| Compound | Space group | Theory | Calculated lowest direct energy gap at the G0W0 level including spin–orbit interaction [eV] | Calculated ΔE<sub>g</sub> (direct minus fundamental, SOC-corrected G0W0) [eV] |
|---|---|---|---|---|
| rhombohedral ZnIn<sub>2</sub>SnO<sub>6</sub> | R3 | G0W0 from r2SCAN (with r2SCAN's spin-orbit coupling added) | 3.37 | 0.05 |
| Ca2OCl2 | P21/c | G0W0 from r2SCAN | 6.81 | 0.06 |
| tetragonal ordered Cd<sub>0.5</sub>Zn<sub>0.5</sub>S | I-42d | G0W0 from r2SCAN (with r2SCAN's spin-orbit coupling added) | 2.91 | 0.00 |
| rhombohedral AlSe | R-3m | G0W0 from r2SCAN (with r2SCAN's spin-orbit coupling added) | 3.45 | 1.28 |
| tetragonal Zn<sub>2</sub>SiS<sub>4</sub> | I-4 | G0W0 from r2SCAN (with r2SCAN's spin-orbit coupling added) | 4.46 | 0.09 |
| trigonal ScGa<sub>2</sub>RhO<sub>6</sub> | P-3m1 | G0W0 from r2SCAN (with r2SCAN's spin-orbit coupling added) | 3.20 | 0.09 |
| orthorhombic ZnBe<sub>2</sub>S<sub>3</sub> | Fdd2 | G0W0 from r2SCAN (with r2SCAN's spin-orbit coupling added) | 4.72 | 0.00 |
| BiInTa2O8 | P-1 | G0W0 from r2SCAN (with r2SCAN's spin-orbit coupling added) | 4.70 | 0.00 |
| tetragonal ZnBeSe<sub>2</sub> | I-42d | G0W0 from r2SCAN (with r2SCAN's spin-orbit coupling added) | 3.96 | 0.00 |